Calculated properties

K$_{4}$BaNb$_{5}$O$_{15}$ [P4/mmm] / r²SCAN / total magnetic moment: 0.00 μB per formula unit
Sr$_{3}$CdB$_{8}$S$_{16}$ [P222] / r²SCAN / total magnetic moment: 0.00 μB per formula unit
Ti16Ge8O47Se [P1] / HSE / total magnetic moment: 0.00 μB per formula unit
Ni2CoGaO6 [R3] / HSE (remark: another spin order may be lower) / total magnetic moment: 2.0 μB per formula unit